Computed values

monoclinic SnThTl₂S₄ (#10) / DFT (PBEsol) / lowest zone-center optical phonon frequency (negative if imaginary): 29.56 cm⁻¹
tetragonal GaIrNiMn (#119) / DFT (r2SCAN) / resistivity × MFP, worst axis: 35.6 ×10⁻¹⁶ Ω m²
TiRu2Al5 (Pmmm) / DFT (PBEsol) / atomic volume: 14.2 Å3/atom
fcc Ir (Fm-3m), (211) surface / DFT (r2SCAN) / work function Φ: 5.29 eV; vs experiment: Ir (Fm-3m): work function 5.3 eV (polycrystal, Richardson value with fitted prefactor, thermionic emission)
rhombohedral AlGa₈Ni₆ (#148), (0001)-oriented surface, 9.7 Å thick film / DFT (r2SCAN) / work function Φ: 4.45 eV
triclinic SbSeS₅ (#1) / hybrid DFT (HSE06) / calculated bandgap in the monolayer limit: 2.81 eV
orthorhombic Cu₂NiCa₂ (#71) / DFT (r2SCAN) / free-carrier plasma frequency: 4.73 eV / RMS Fermi velocity: 5.82 ×10⁵ m/s / ρλ: 13.1 ×10⁻¹⁶ Ω m² / lowest free-carrier plasma energy: 3.81 eV / ωp,max: 5.45 eV / ρλ product along the best axis: 9.91 ×10⁻¹⁶ Ω m²
tetragonal Ag₂SrGe₂ (#139) / DFT (r2SCAN) / coefficient of thermal expansion (CTE) in the a direction at 300 K: 23.0 ppm/°C / linear thermal expansion coefficient αb at 300 K: 23.0 ppm/°C / linear thermal expansion coefficient along the c axis at 300 K: 9.1 ppm/°C
orthorhombic Sn₂LuLa₂ (#71), in the unit cell of La₂ScSn₂ / SevenNet-l3i5 (machine-learned potential) / GH: 22.45 GPa / Young's modulus (Voigt–Reuss–Hill average): 59.37 GPa / ν_VRH: 0.322 / longitudinal wave speed cL in a polycrystal: 3.416 km s⁻¹ / transverse wave speed cT in a polycrystalline solid: 1.749 km s⁻¹ / elastic Debye temperature θD: 185.2 K
double perovskite UMgSr₂O₆ / DFT (r2SCAN) / energy above hull (E_hull): 9 meV/atom / cohesive energy Ec: 6.09 eV atom⁻¹ / crystal density: 6.42 g cm⁻³ / E_form (SOC): -3.335 eV atom⁻¹
orthorhombic Al₃Co₄Mn (#47) / DFT (r2SCAN) / N(EF): 0.33 per eV per atom
tetragonal Rh₅VNb₄ (#123) / DFT (r2SCAN) / stiffness matrix element C11: 394 GPa / stiffness matrix element C12: 127 GPa / stiffness matrix element C13: 178 GPa / stiffness matrix element C33: 383 GPa / stiffness matrix element C44: 110 GPa / stiffness matrix element C66: 36.8 GPa
trigonal ordered RbYTe₀.₅Se₁.₅ (#156) / r2SCAN+rVV10 / formation energy per atom: -1.93 eV atom⁻¹
Zr4HfRu (P4/mmm) / hybrid DFT (HSE06) / elastic stiffness c33: 149.0 GPa / elastic stiffness c44: 71.88 GPa / ν_VRH: 0.277 / longitudinal wave speed cL in a polycrystal: 4.798 km s⁻¹ / transverse wave speed cT in a polycrystalline solid: 2.663 km s⁻¹ / elastic Debye temperature θD: 319.5 K
KMgP (P4/nmm), at 600 K / DFT (r2SCAN) / third-order force as a percentage of the second-order force for classical thermal displacements: 26 / 4ph percentage of the scattering rate of heat-carrying modes: 16 / percentage contribution of tunneling to thermal conductivity: 6
orthorhombic HfScGe₄ (#38) / DFT (r2SCAN) / net magnetic moment μ: 0.00 μ_B/atom
tetragonal In₃IrSc₁₂ (#123) / DFT (r2SCAN) / number of electrons outside the atoms per formula unit: 0.60
cubic RuAl(111) with an orthorhombic IrGe(101) overlayer / r2SCAN+rVV10 / work of separation: 4.64 J/m2 / shortest distance across the interface: 2.47 angstrom / work function of IrGe minus that of RuAl: 0.39 eV
monoclinic In₂Ba₃Sb₄ (#15) / r2SCAN+SOC / spin-splitting energy ΔE (VB): 0.00 meV / spin-splitting parameter α of the valence band: 0.00 eV Å / CB spin splitting: 0.00 meV / conduction-band spin-splitting coefficient α: 0.00 eV Å
trigonal W₇Mo₂ (#164) / PET-OMat-S (machine-learned potential) / elastic stiffness c44: 143.8 GPa / ν_VRH: 0.292 / longitudinal wave speed cL in a polycrystal: 5.251 km s⁻¹ / transverse wave speed cT in a polycrystalline solid: 2.848 km s⁻¹ / elastic Debye temperature θD: 374.8 K
Cu3Ti-type SnCu₃, biaxially strained by +1.6% in the (001) plane, cell otherwise fixed / DFT (r2SCAN) / lowest zone-center optical phonon frequency (negative if imaginary): 90.46 cm⁻¹
orthorhombic Pd₈TiSb₂ (#71) / DFT (r2SCAN) / partial DOS of Ti 3d states at EF per eV and Ti atom: 0.58 / partial DOS of Pd 4d states at EF per eV and Pd atom: 0.18 / partial DOS of Sb 5s states at EF per eV and Sb atom: 0.042 / partial DOS of Sb 5p states at EF per eV and Sb atom: 0.38
hexagonal GaSrPO (#186), T = 600 K / DFT (r2SCAN) / intragrain lattice thermal conductivity along a for a grain size of 100 nm: 4.2 W m⁻¹ K⁻¹ / lattice thermal conductivity κL of an individual 100 nm crystallite along the b axis: 4.2 W m⁻¹ K⁻¹ / κL along c in a single 100 nm grain: 2.1 W m⁻¹ K⁻¹
cubic GaCuRhTi (#216), (111) plane strained biaxially by +1.2% / PET-OMat-S (machine-learned potential) / atomic volume: 14.3 Å3/atom
PtAu2Zn8 (C2/m) / DFT (r2SCAN) / Zn–Zn nearest-neighbor distance: 2.50 angstrom / closest Pt–Zn contact distance: 2.52 angstrom / closest Au–Zn contact distance: 2.53 angstrom
trigonal CrMnLaO₆ (#163) / r2SCAN+U shifted to the HSE06 gap / refractive index n (λ → ∞): 2.47 / high-frequency dielectric constant ε∞: 6.11 / n at 589 nm: 2.86 / double refraction at long wavelengths: 0.105 / Δn at 589 nm: 0.143 / direct absorption edge (α = 1 μm⁻¹): 2.17 eV
tetragonal AlZn₄Ti₅ (#123), (1 1 0)-oriented surface, 7.9 Å thick film / DFT (r2SCAN) (remark: doubtful) / work function Φ: 3.87 eV
tetragonal Rh₅Ti₄Sc (#123) / DFT (r2SCAN) / N(EF): 1.04 per eV per atom
F-43m ZnTe(110) on I4/mcm TlInTe2(110) / r2SCAN+rVV10 / work of separation: 0.43 J/m2 / shortest distance across the interface: 2.78 angstrom / interfacial dipole energy: 0.66 eV
monoclinic YLaNa₂S₄ (#10) / DFT (r2SCAN) / closest Y–S contact distance: 2.76 angstrom / closest La–S contact distance: 2.87 angstrom / closest Na–S contact distance: 2.91 angstrom
Cs2NaScP2 (Ibam), at 600 K / r2SCAN+rVV10 / phonon frequency below which 50% of the heat is carried for a grain size of 100 nm: 45 cm⁻¹ / phonon frequency below which 90% of the heat is carried for a grain size of 100 nm: 174 cm⁻¹
Rh2PdB2 (Cc) / DFT (r2SCAN) / G: 60.1 GPa / Young's modulus (Y): 165 GPa / Poisson's ratio: 0.37 / crystal density: 9.77 g cm⁻³ / bulk modulus B: 213 GPa / universal anisotropy: 1.1